Calculated properties

- Ge6Se2Te3S (C2), at the lattice parameters of Sn6Se2Te3S: sX-LDA calculated VBM–CBM gap 0.76 eV
- antiperovskite Ni3ZnC: DFT-PBEsol calculated VBM–CBM gap 0.00 eV
- Ac4Al3VO12 (Im-3m): DFT-HSE06 calculated VBM–CBM gap 3.05 eV
- Li2TlGaTe4 (I-4): r²SCAN0 calculated VBM–CBM gap 2.40 eV